Calculated properties

1. CaP [P-62m], As on P's site, site 4h at 1/3 2/3 0.2, in the growth that favours it most: r²SCAN with HSE06 band edges ΔH_f (E_F = E_VBM + E_g/2) 0.21 eV
2. NaCl-type holmium phosphide: HSE06 hybrid DFT (remark: 4f levels left out) calculated bandgap energy 0.00 eV
3. Hf3Fe8Al [R3m]: r²SCAN with spin–orbit coupling spin part of the magnetisation 1.05 T
4. HfPb2GeO8 [Cmm2]: mBJ hole eff. mass (directional harmonic avg.) 2.422 m_e
5. BeHgSi₂As₄ [I-4]: r2SCAN meta-GGA V/N 21.4 Å³/atom
6. intermetallic Ni₂Pd₃ [I4/mmm], double counting: following, bands: r2scan, kelvin: 600: r²SCAN+DMFT at 600 K, paramagnetic paramagnetic DMFT band gap 0.0 eV
7. intermetallic Mg₂YGa₄ (100) [C2/c], 8.1 Å film: HSE06 hybrid DFT (remark: doubtful: it includes the strain energy of another functional's geometry) γ_surf 0.98 J/m²
8. intermetallic Mo₂Rh₃Zn [P4/mmm]: r2SCAN meta-GGA interband imaginary permittivity ε″ at 0.5 eV 47, interband imaginary permittivity ε″ at 0.75 eV 40, interband imaginary permittivity ε″ at 1 eV 40, interband imaginary permittivity ε″ at 1.25 eV 39, interband imaginary permittivity ε″ at 1.5 eV 46, interband imaginary permittivity ε″ at 2 eV 36